First-principles data

NiInTeO6 [P42nm] | r²SCAN+U | net magnetization: 0.00 μB/atom
SrPd3Cu2 [P6/mmm] | r²SCAN | unscreened Drude plasma frequency ħω_p: 4.05 eV | unscreened plasma energy (minimum over polarisation directions): 3.75 eV | position of the lowest plasmon resonance: 7.16 eV | plasmonic figure of merit −ε′/ε″ at 633 nm: 0.23 | solar absorptivity of the opaque material: 42 % | luminous transmittance of a 10 nm thick film: 24 %
NpP2O6F2 [C2/m] | r²SCAN+rVV10 | b-axis hole effective mass: 1.8 m_0 | hole effective mass along the a axis: 2.2 m_0
Ca2CeHfAs4 [P2/m] | r²SCAN shifted to the HSE06 gap | RI at 589 nm (along a): 3.14 | refractive index for 589 nm light polarised parallel to the b-axis: 3.37 | refractive index at 589 nm normal to the ab plane: 3.34
RbCrS2O8 [P-3], under +3.6% shear between [0001] and [1-100] | TASK | largest on-site spin moment: 3.030 μ_B
trigonal SrGe2, with r2SCAN cell and atomic positions | GLLB-SC | computed band gap: 0.00 eV
Ca5FeO6 [C2/m] | r²SCAN+U | electric field gradient (EFG) V_zz at iron nuclei: 15.0 ×10²¹ V/m² | EFG asymmetry (Fe): 0.05
Cs2KPuO5 [Immm] | r²SCAN | computed band gap: 1.85 eV
layered LiCoO2 [R-3m] | PBE+D3 | computed band gap: 1.08 eV
Sr4Zr3O10 [I4/mmm], +3% [100] uniaxial strain | rigid-ion Morse (force field) | V/N: 15.3 Å3/atom
glassy tantalum zirconium lanthanum oxide (Ta0.5Zr0.3La0.2O2.15) | r²SCAN+rVV10 (remark: a learned potential made the glass; this method failed its lab check; its conductivities tend to be low) | κ_AF(100 K): 0.385 W/(m K) | κ_AF(150 K): 0.526 W/(m K) | κ_AF(200 K): 0.630 W/(m K) | κ_AF(250 K): 0.705 W/(m K) | κ_AF(400 K): 0.826 W/(m K) | κ_AF(500 K): 0.864 W/(m K)
Sc2Pt4Si3 [Cmce] | r²SCAN | real part of the dielectric function at 633 nm: 1.0 | imaginary permittivity ε″ at 633 nm: 17